When CoGeSi [Pnma] is calculated with r2SCAN meta-GGA, the ΔH_f is 0.03 eV/atom.
We ran r2SCAN meta-GGA on CsF6HPt [C2] and found that its mean Bader effective charge Q_B of Cs is 0.96 e, its mean Bader effective charge Q_B of Pt is 2.01 e, its mean Bader effective charge Q_B of H is 0.74 e and its mean Bader effective charge Q_B of F is -0.62 e.
When Li2Se3Zr [C2/m] is calculated with r2SCAN meta-GGA, the bulk modulus is 42 GPa.
We ran r2SCAN meta-GGA on molybdenum diphosphide (MoP2) [C2/m] (-1.5% biaxial strain in the (001) plane) and found that its first-shell P bond distance (max.) is 2.722 Å and its strain perpendicular to the (001) plane is 0.923 %.
When As2CoO7Sr [P2_1/c] is calculated with HSE06 hybrid DFT, the calculated minimum direct band gap is 4.22 eV.
We ran r2SCAN meta-GGA on InScZn [Imm2] and found that its 5p orbital population per In atom (occupied states) is 3.0 and its mean energy of the filled indium 5p states measured from the Fermi level is -2.76 eV.
We ran r2SCAN+U on MnScIrO6 [P-31c] (at 600 K) (remark: metallic, and in good metals electrons carry most of the heat; the lattice part leaves out scattering by electrons, so may be too high) and found that its lattice thermal conductivity κ_L is 3.4 W/mK, its lattice thermal conductivity κ_pure of isotopically pure material is 3.5 W/mK, its phonon thermal conductivity for a grain size of 100 nm is 3.0 W/mK, its phonon thermal diffusivity is 0.93 mm²/s, its ρc_v is 3.69 MJ/(m³ K) and its heat-capacity-weighted mean anharmonic linewidth relative to frequency (%) is 3.9.
We ran r2SCAN+U+rVV10 on CoAl2Cl8 [C2/c] and found that its average Co vibrational frequency ω_av is 150 1/cm, its average Al vibrational frequency ω_av is 360 1/cm and its average Cl vibrational frequency ω_av is 182 1/cm.
We ran r2SCAN meta-GGA on K3(CO3)F [R-3c] and found that its conduction-band density-of-states effective mass is 0.58 m_e, its effective density of states in the conduction band at room temperature is 1.1e+19 cm⁻³, its CB1–CB2 separation is 1.47 eV, its m_h* is 9.2 m_e, its hole DOS mass m_dh is 7.0 m_e and its valence-band effective DOS at room temperature is 4.6e+20 cm⁻³.
We ran r2SCAN meta-GGA on BiHf2P [R3m] and found that its volume is 21.3 Å³ per atom.
We ran r2SCAN + spin-orbit coupling on Br2Cl6MgSn3 [C2/m] and found that its r2SCAN band gap with spin-orbit coupling is 2.31 eV.
We ran r2SCAN meta-GGA on LiMg5RbTe8Zn2 [C2] and found that its calculated VBM–CBM gap is 2.80 eV.
We ran r2SCAN+rVV10 with HSE06 band edges on a hydrogen interstitial in rhombohedral bismuth triselenide [R-3m] (in the growth that favours it most) and found that its E_form at the VBM (q = +1) is 0.71 eV, its E_form at the VBM (q = 0) is 1.53 eV and its E_form at the VBM (q = -1) is 2.46 eV.
When Sn3TaSe6Te2 [P2/m] is calculated with r2SCAN+rVV10 (remark: without LO-TO splitting), the highest optical phonon frequency at Γ is 250 1/cm.
When Cl6LiRbRe [P-31c] is calculated with r2SCAN+rVV10, the average electron effective mass is 14.00 m_e.
We ran r2SCAN+rVV10 on Cs2S14Sn [P2_1/c] and found that its formation energy relative to the convex hull is 0.0 meV per atom, its cohesive energy of the solid is 3.25 eV/atom, its density is 2.95 g cm⁻³ and its ΔH_f (incl. SOC) is -0.424 eV/atom. Experiment gives it a density of 2.92 g/cm³ (monoclinic, single crystal, X-ray density).